{"compound": "zinc chromate(VI)", "space_group": "I-4, no. 82", "system": "P_Cr", "method": "r2SCAN+rVV10", "RT width of the acceptor PL band [eV]": 0.62}
{"compound": "Li6Cu4MgZn4Si5S20", "space_group": "I-4, no. 82", "system": "Ni_Cu", "method": "the study of a defect (r2SCAN, along one configuration coordinate)", "RT width of the acceptor PL band [eV]": 0.31, "defect Huang-Rhys factor S": 6.8}